crystal  space group  method  absorption of a small sphere in water (400 to 700 nm) [μm²/μm³]  absorption of a small sphere in water (700 to 1350 nm) [μm²/μm³]
Pd8AlBi2  C2/m  r²SCAN  19  4.3
Ca2Cu6Sb5  I4/mmm  r²SCAN  12  5.5
Zr3Ru  Cmcm  r²SCAN  13  4.8
Nb3Mo2Au  P4/mmm  r²SCAN  10  3.2
CaAuGa3  I4mm  r²SCAN  13  6.2
YMg3Rh4  P4/mmm  r²SCAN  22  6.6
Sr4RhZn3  Pmm2  r²SCAN  30  7.4
BaIrAl2  Cmcm  r²SCAN  27  6.6